Calculated properties

At the r2SCAN with HSE06 band edges level, aluminum on the magnesium site (Al_Mg) in BaAg2MgV2O8 [#147] (remark: further charges may be stable) shows a zero-phonon line for hole capture in charge state 0 of 3.37 eV, a structural relaxation energy after a defect of charge 0 captures a hole of 0.82 eV, a mean phonon energy Eph for capture of a hole by the 0 charge state of 75 meV, a lower limit of the Huang-Rhys parameter for hole capture at q = 0 of 10.9, a classical NMP hole-capture barrier (initial charge state 0) of 1.97 eV and an Eem (radiative h⁺ capture, initial charge 0) of 2.55 eV.
According to r2SCAN with HSE06 band edges, a missing strontium atom (VSr) in ordered Sr0.8Ca0.2O [#87] has a zero-phonon energy for electron capture at a centre of charge -1 of 3.59 eV, a reorganization energy for electron capture by the q = -1 defect of 0.90 eV, a mean phonon energy of the q → q − 1 electron-capture transition with q = -1 of 41 meV, a Huang–Rhys factor S (lower bound, electron capture, q = -1) of 22.2, a classical barrier for nonradiative electron capture in the -1 charge state of 2.00 eV and a peak emission energy Eem for electron capture at charge -1 (if radiative) of 2.69 eV.
At the DD-RSH-CAM level, K on Si's site in 4H-SiC [P63mc] (site 2a at 0 0 0) shows a zero-phonon line for hole capture in charge state -1 of 1.92 eV, a structural relaxation energy after a defect of charge -1 captures a hole of 0.22 eV, a mean phonon energy Eph for capture of a hole by the -1 charge state of 83 meV, a lower limit of the Huang-Rhys parameter for hole capture at q = -1 of 2.7, a classical NMP hole-capture barrier (initial charge state -1) of 3.23 eV and an Eem (radiative h⁺ capture, initial charge -1) of 1.70 eV.
According to r2SCAN with HSE06 band edges, a tantalum-on-terbium antisite defect (TaTb) in M-type terbium tantalate (remark: further charges may be stable) has a zero-phonon line for hole capture in charge state +1 of 3.95 eV, a structural relaxation energy after a defect of charge +1 captures a hole of 0.94 eV, a mean phonon energy Eph for capture of a hole by the +1 charge state of 72 meV, a lower limit of the Huang-Rhys parameter for hole capture at q = +1 of 12.9, a classical NMP hole-capture barrier (initial charge state +1) of 2.43 eV and an Eem (radiative h⁺ capture, initial charge +1) of 3.02 eV.
According to r2SCAN with HSE06 band edges, an oxygen self-interstitial (O_i) in ordered Hf0.25Ti0.75O2 [#2] has a zero-phonon energy for electron capture at a centre of charge -1 of 2.26 eV, a reorganization energy for electron capture by the q = -1 defect of 1.40 eV, a mean phonon energy of the q → q − 1 electron-capture transition with q = -1 of 59 meV, a Huang–Rhys factor S (lower bound, electron capture, q = -1) of 23.6, a classical barrier for nonradiative electron capture in the -1 charge state of 0.13 eV and a peak emission energy Eem for electron capture at charge -1 (if radiative) of 0.86 eV.
At the r2SCAN with HSE06 band edges level, a chlorine-on-oxygen antisite defect (ClO) in UO2Cl2 (uranyl chloride) [#62] (site 4c at 0.3 0.25 0.94) shows a zero-phonon energy for electron capture at a centre of charge +1 of 1.99 eV, a reorganization energy for electron capture by the q = +1 defect of 0.56 eV, a mean phonon energy of the q → q − 1 electron-capture transition with q = +1 of 61 meV, a Huang–Rhys factor S (lower bound, electron capture, q = +1) of 9.1, a classical barrier for nonradiative electron capture in the +1 charge state of 0.93 eV and a peak emission energy Eem for electron capture at charge +1 (if radiative) of 1.44 eV.
At the r2SCAN with HSE06 band edges level, a missing selenium atom (VSe) in YCuSe2 [#10] (site 2n at 0.26 0.5 0.17) shows a zero-phonon line for hole capture in charge state +1 of 0.90 eV, a structural relaxation energy after a defect of charge +1 captures a hole of 0.40 eV, a mean phonon energy Eph for capture of a hole by the +1 charge state of 17 meV, a lower limit of the Huang-Rhys parameter for hole capture at q = +1 of 23.2, a classical NMP hole-capture barrier (initial charge state +1) of 0.16 eV and an Eem (radiative h⁺ capture, initial charge +1) of 0.50 eV.
According to r2SCAN with HSE06 band edges, Ca vacancy in Ca2Hf7O16 [R-3] has a zero-phonon energy for electron capture at a centre of charge -1 of 4.70 eV, a reorganization energy for electron capture by the q = -1 defect of 1.30 eV, a mean phonon energy of the q → q − 1 electron-capture transition with q = -1 of 48 meV, a Huang–Rhys factor S (lower bound, electron capture, q = -1) of 27.2, a classical barrier for nonradiative electron capture in the -1 charge state of 2.21 eV and a peak emission energy Eem for electron capture at charge -1 (if radiative) of 3.39 eV.
At the r2SCAN with HSE06 band edges level, vanadium on the copper site in SrCuInS3 [#11] shows a zero-phonon line for hole capture in charge state +1 of 0.92 eV, a structural relaxation energy after a defect of charge +1 captures a hole of 0.43 eV, a mean phonon energy Eph for capture of a hole by the +1 charge state of 32 meV, a lower limit of the Huang-Rhys parameter for hole capture at q = +1 of 13.7, a classical NMP hole-capture barrier (initial charge state +1) of 0.14 eV and an Eem (radiative h⁺ capture, initial charge +1) of 0.48 eV.
According to r2SCAN+rVV10 with HSE06 band edges, Ba on K's site in C12H16CaK2N12O16 [C2/m] (remark: further charges may be stable) has a zero-phonon line for hole capture in charge state 0 of 4.73 eV, a structural relaxation energy after a defect of charge 0 captures a hole of 1.62 eV, a mean phonon energy Eph for capture of a hole by the 0 charge state of 141 meV, a lower limit of the Huang-Rhys parameter for hole capture at q = 0 of 11.5, a classical NMP hole-capture barrier (initial charge state 0) of 1.49 eV and an Eem (radiative h⁺ capture, initial charge 0) of 3.11 eV.
According to r2SCAN with HSE06 band edges, carbon on the nitrogen site (CN) in Hf2ON2 [#1] (site 1a at 0.5 0.26 0.03) (remark: further charges may be stable) has a zero-phonon energy for electron capture at a centre of charge 0 of 2.11 eV, a reorganization energy for electron capture by the q = 0 defect of 0.73 eV, a mean phonon energy of the q → q − 1 electron-capture transition with q = 0 of 53 meV, a Huang–Rhys factor S (lower bound, electron capture, q = 0) of 13.8 and a peak emission energy Eem for electron capture at charge 0 (if radiative) of 1.39 eV.
At the r2SCAN with HSE06 band edges level, P vacancy in ZnGeAsP [Cc] shows a zero-phonon line for hole capture in charge state -1 of 0.81 eV, a structural relaxation energy after a defect of charge -1 captures a hole of 0.16 eV, a mean phonon energy Eph for capture of a hole by the -1 charge state of 20 meV, a lower limit of the Huang-Rhys parameter for hole capture at q = -1 of 8.2, a classical NMP hole-capture barrier (initial charge state -1) of 0.65 eV and an Eem (radiative h⁺ capture, initial charge -1) of 0.65 eV.
At the r2SCAN with HSE06 band edges level, a silicon-on-zinc antisite defect (SiZn) in CaZnSi2O6 clinopyroxene (remark: further charges may be stable) shows a zero-phonon line for hole capture in charge state 0 of 4.76 eV, a structural relaxation energy after a defect of charge 0 captures a hole of 1.71 eV, a mean phonon energy Eph for capture of a hole by the 0 charge state of 72 meV, a lower limit of the Huang-Rhys parameter for hole capture at q = 0 of 23.8, a classical NMP hole-capture barrier (initial charge state 0) of 1.36 eV and an Eem (radiative h⁺ capture, initial charge 0) of 3.05 eV.
According to r2SCAN with HSE06 band edges, vanadium on the terbium site in TbSF [#129] has a zero-phonon line for hole capture in charge state -1 of 1.42 eV.
According to r2SCAN with HSE06 band edges, a missing oxygen atom (VO) in ZnGaON [#29] (remark: further charges may be stable) has a zero-phonon line for hole capture in charge state +1 of 1.35 eV, a structural relaxation energy after a defect of charge +1 captures a hole of 0.96 eV, a mean phonon energy Eph for capture of a hole by the +1 charge state of 30 meV, a lower limit of the Huang-Rhys parameter for hole capture at q = +1 of 32.1 and a classical NMP hole-capture barrier (initial charge state +1) of 0.04 eV.
At the r2SCAN with HSE06 band edges level, sulfur on the oxygen site (SO) in zeta-niobium pentoxide (site 8f at 0.11 0.45 0.97) (remark: further charges may be stable) shows a zero-phonon line for hole capture in charge state 0 of 2.13 eV, a structural relaxation energy after a defect of charge 0 captures a hole of 0.92 eV, a mean phonon energy Eph for capture of a hole by the 0 charge state of 56 meV, a lower limit of the Huang-Rhys parameter for hole capture at q = 0 of 16.4, a classical NMP hole-capture barrier (initial charge state 0) of 0.39 eV and an Eem (radiative h⁺ capture, initial charge 0) of 1.21 eV.
According to r2SCAN with HSE06 band edges, boron on the silicon site (BSi) in coesite (silica) (site 8f at 0.22 0.41 0.46) (remark: further charges may be stable) has a zero-phonon energy for electron capture at a centre of charge 0 of 5.04 eV, a reorganization energy for electron capture by the q = 0 defect of 1.47 eV, a mean phonon energy of the q → q − 1 electron-capture transition with q = 0 of 104 meV, a Huang–Rhys factor S (lower bound, electron capture, q = 0) of 14.2, a classical barrier for nonradiative electron capture in the 0 charge state of 2.17 eV and a peak emission energy Eem for electron capture at charge 0 (if radiative) of 3.57 eV.
At the r2SCAN with HSE06 band edges level, As on Al's site in CuAu-ordered GaAlAs2 [P-4m2] shows a zero-phonon line for hole capture in charge state 0 of 0.96 eV, a structural relaxation energy after a defect of charge 0 captures a hole of 0.12 eV, a mean phonon energy Eph for capture of a hole by the 0 charge state of 29 meV, a lower limit of the Huang-Rhys parameter for hole capture at q = 0 of 4.3, a classical NMP hole-capture barrier (initial charge state 0) of 1.39 eV and an Eem (radiative h⁺ capture, initial charge 0) of 0.83 eV.
According to r2SCAN+rVV10 with HSE06 band edges, interstitial H in LaGaTe2 [P21/m] (remark: further charges may be stable) has a zero-phonon line for hole capture in charge state -1 of 0.97 eV, a structural relaxation energy after a defect of charge -1 captures a hole of 0.39 eV, an Eem (radiative h⁺ capture, initial charge -1) of 0.58 eV and a FWHM at room temperature of the luminescence from hole capture by a centre of charge -1 of 0.40 eV.
At the r2SCAN with HSE06 band edges level, titanium on the aluminum site (TiAl) in Mg3Al2Si3O12 [#230] shows a zero-phonon line for hole capture in charge state 0 of 4.46 eV, a structural relaxation energy after a defect of charge 0 captures a hole of 1.25 eV, a mean phonon energy Eph for capture of a hole by the 0 charge state of 93 meV, a lower limit of the Huang-Rhys parameter for hole capture at q = 0 of 13.5, a classical NMP hole-capture barrier (initial charge state 0) of 2.07 eV and an Eem (radiative h⁺ capture, initial charge 0) of 3.21 eV.
At the r2SCAN with HSE06 band edges level, interstitial Bi in Bi3ScO6 [R-3] (remark: further charges may be stable) shows a zero-phonon line for hole capture in charge state -1 of 1.88 eV, a structural relaxation energy after a defect of charge -1 captures a hole of 0.89 eV, a mean phonon energy Eph for capture of a hole by the -1 charge state of 24 meV, a classical NMP hole-capture barrier (initial charge state -1) of 0.27 eV, an Eem (radiative h⁺ capture, initial charge -1) of 0.99 eV and a FWHM at room temperature of the luminescence from hole capture by a centre of charge -1 of 0.52 eV.
At the r2SCAN with HSE06 band edges level, magnesium on the copper site (MgCu) in Ag3Cu3P2S8 [#1] (site 1a at 0.49 0.84 0.25) (remark: further charges may be stable) shows a zero-phonon line for hole capture in charge state -1 of 2.01 eV, a structural relaxation energy after a defect of charge -1 captures a hole of 0.51 eV, a mean phonon energy Eph for capture of a hole by the -1 charge state of 31 meV, a classical NMP hole-capture barrier (initial charge state -1) of 1.10 eV, an Eem (radiative h⁺ capture, initial charge -1) of 1.50 eV and a FWHM at room temperature of the luminescence from hole capture by a centre of charge -1 of 0.40 eV.
According to r2SCAN+rVV10 with HSE06 band edges, F on S's site in WMoS4 [P-6m2] (site 2g at 0 0 0.38) has a zero-phonon energy for electron capture at a centre of charge +1 of 0.87 eV, a reorganization energy for electron capture by the q = +1 defect of 0.29 eV, a mean phonon energy of the q → q − 1 electron-capture transition with q = +1 of 28 meV, a Huang–Rhys factor S (lower bound, electron capture, q = +1) of 10.5, a classical barrier for nonradiative electron capture in the +1 charge state of 0.28 eV and a peak emission energy Eem for electron capture at charge +1 (if radiative) of 0.58 eV.
According to r2SCAN+rVV10 with HSE06 band edges, the hydrogen interstitial (H_i) in TiGeTe6 [#12] has a zero-phonon energy for electron capture at a centre of charge 0 of 0.30 eV, a reorganization energy for electron capture by the q = 0 defect of 0.18 eV, a mean phonon energy of the q → q − 1 electron-capture transition with q = 0 of 51 meV and a classical barrier for nonradiative electron capture in the 0 charge state of 0.02 eV.